- Ni₃CuAl₂ intermetallic (No. 123): r2SCAN+rVV10 unit cell volume 68.04 Å³, number of atoms in the cell 6
- Ge11Si18P3 (P1): r²SCAN conventional cell volume 667.8 Å³, number of atoms in the cell 32, volume per atom 20.87 Å³